{"compound": "sodium arsenide", "space_group": "P6_3/mmc", "system": "hole-type charge carriers", "method": "r²SCAN + spin-orbit coupling", "remark": "The undoped crystal's own electrons and holes change the coefficient by 10 μV/K or more up to 10¹⁸ per cm³ at 600 K and up to 10¹⁹ at 900 K, and the second set's often at heavier doping and lower temperature too. Those values, of which some even have their sign reversed, hang on the gap, and on giving electrons and holes the same relaxation time. r2SCAN usually makes a gap too narrow. HSE06 gives these bands a gap of 0.66 eV", "largest ratio of power factor to scattering time at 300 K [×10¹⁰ W/(m K² s)]": 12, "largest ratio of power factor to scattering time at 600 K [×10¹⁰ W/(m K² s)]": 33, "largest ratio of power factor to scattering time at 900 K [×10¹⁰ W/(m K² s)]": 52}
{"compound": "MgSb2Se4", "space_group": "C2/m", "system": "hole-type charge carriers", "method": "HSE06 + spin-orbit coupling", "largest ratio of power factor to scattering time at 300 K [×10¹⁰ W/(m K² s)]": 6.0, "largest ratio of power factor to scattering time at 600 K [×10¹⁰ W/(m K² s)]": 18, "largest ratio of power factor to scattering time at 900 K [×10¹⁰ W/(m K² s)]": 33}
{"compound": "Al4SbAs3", "space_group": "P-43m", "system": "holes", "method": "HSE06 + spin-orbit coupling", "largest ratio of power factor to scattering time at 300 K [×10¹⁰ W/(m K² s)]": 7.1, "largest ratio of power factor to scattering time at 600 K [×10¹⁰ W/(m K² s)]": 28, "largest ratio of power factor to scattering time at 900 K [×10¹⁰ W/(m K² s)]": 58}
{"compound": "potassium tetrachloroplatinate(II)", "space_group": "P4/mmm", "system": "CB electrons", "method": "HSE06 + spin-orbit coupling", "largest ratio of power factor to scattering time at 300 K [×10¹⁰ W/(m K² s)]": 7.0, "largest ratio of power factor to scattering time at 600 K [×10¹⁰ W/(m K² s)]": 20, "largest ratio of power factor to scattering time at 900 K [×10¹⁰ W/(m K² s)]": 30}
{"compound": "SnGe3Te4", "space_group": "R3m", "system": "electrons", "method": "r²SCAN + spin-orbit coupling", "remark": "The undoped crystal's own electrons and holes change the coefficient by 10 μV/K or more up to 10¹⁸ per cm³ at 300 K, up to 10¹⁹ at 600 K and up to 10²⁰ at 900 K, and the second set's often at heavier doping and lower temperature too. Those values, of which some even have their sign reversed, hang on the gap, and on giving electrons and holes the same relaxation time. r2SCAN usually makes a gap too narrow. HSE06 gives these bands a gap of 0.17 eV", "largest ratio of power factor to scattering time at 300 K [×10¹⁰ W/(m K² s)]": 17, "largest ratio of power factor to scattering time at 600 K [×10¹⁰ W/(m K² s)]": 63, "largest ratio of power factor to scattering time at 900 K [×10¹⁰ W/(m K² s)]": 130}
{"compound": "La3BiO6", "space_group": "R-3", "system": "holes", "method": "r²SCAN + spin-orbit coupling", "largest ratio of power factor to scattering time at 300 K [×10¹⁰ W/(m K² s)]": 10, "largest ratio of power factor to scattering time at 600 K [×10¹⁰ W/(m K² s)]": 11, "largest ratio of power factor to scattering time at 900 K [×10¹⁰ W/(m K² s)]": 9.1}
{"compound": "In3Bi3S8", "space_group": "R-3m", "system": "CB electrons", "method": "r²SCAN + spin-orbit coupling", "remark": "The undoped crystal's own electrons and holes change the coefficient by 10 μV/K or more up to 10²⁰ per cm³ at 300 K, up to 10²¹ at 600 K and up to 10²¹ at 900 K, and the second set's often at heavier doping and lower temperature too. Those values hang on the overlap, and on giving electrons and holes the same relaxation time. r2SCAN can close a real gap. HSE06 gives these bands no gap", "largest ratio of power factor to scattering time at 300 K [×10¹⁰ W/(m K² s)]": 0.12, "largest ratio of power factor to scattering time at 600 K [×10¹⁰ W/(m K² s)]": 0.31, "largest ratio of power factor to scattering time at 900 K [×10¹⁰ W/(m K² s)]": 0.53}
{"compound": "elpasolite BiNaRb2F6", "system": "CB electrons", "method": "HSE06 + spin-orbit coupling", "largest ratio of power factor to scattering time at 300 K [×10¹⁰ W/(m K² s)]": 8.3, "largest ratio of power factor to scattering time at 600 K [×10¹⁰ W/(m K² s)]": 13, "largest ratio of power factor to scattering time at 900 K [×10¹⁰ W/(m K² s)]": 12}
{"compound": "NaBaBi", "space_group": "P-62m", "system": "electrons", "method": "HSE06 + spin-orbit coupling", "(PF/τ)_max (300 K, abs(S) ≥ 100 μV/K) [×10¹⁰ W/(m K² s)]": 1.0, "(PF/τ)_max (600 K, abs(S) ≥ 100 μV/K) [×10¹⁰ W/(m K² s)]": 2.9, "(PF/τ)_max (900 K, abs(S) ≥ 100 μV/K) [×10¹⁰ W/(m K² s)]": 16}
{"compound": "Ba2TeF2", "space_group": "I4/mmm", "system": "electrons", "method": "r²SCAN + spin-orbit coupling", "largest ratio of power factor to scattering time at 300 K [×10¹⁰ W/(m K² s)]": 3.6, "largest ratio of power factor to scattering time at 600 K [×10¹⁰ W/(m K² s)]": 12, "largest ratio of power factor to scattering time at 900 K [×10¹⁰ W/(m K² s)]": 25}
{"compound": "SnMgAg2Te4", "space_group": "I-42m", "system": "CB electrons", "method": "r²SCAN + spin-orbit coupling", "remark": "The undoped crystal's own electrons and holes change the coefficient by 10 μV/K or more up to 10¹⁸ per cm³ at 600 K and up to 10¹⁹ at 900 K, and the second set's often at heavier doping and lower temperature too. Those values hang on the gap, and on giving electrons and holes the same relaxation time. r2SCAN usually makes a gap too narrow. HSE06 gives these bands a gap of 0.64 eV", "largest ratio of power factor to scattering time at 300 K [×10¹⁰ W/(m K² s)]": 4.4, "largest ratio of power factor to scattering time at 600 K [×10¹⁰ W/(m K² s)]": 13, "largest ratio of power factor to scattering time at 900 K [×10¹⁰ W/(m K² s)]": 23}
{"compound": "IrTaO4", "space_group": "I41md", "system": "electrons", "method": "HSE06 + spin-orbit coupling", "largest ratio of power factor to scattering time at 300 K [×10¹⁰ W/(m K² s)]": 12, "largest ratio of power factor to scattering time at 600 K [×10¹⁰ W/(m K² s)]": 32, "largest ratio of power factor to scattering time at 900 K [×10¹⁰ W/(m K² s)]": 46}